crystal; space group; method; net spin moment [Bohr magnetons per atom]
Y2Zr3Pt3; Cmcm; r²SCAN; 0.00